* Ti4CuN2 (R-3m, no. 166): r2SCAN meta-GGA volume of the conventional unit cell (hexagonal axes) 260.6 Å³, number of atoms in the cell 21
* MgAl2Se4 (Pm): r²SCANh volume of the conventional unit cell (7 atoms) 178.8 Å³, volume per atom 25.55 Å³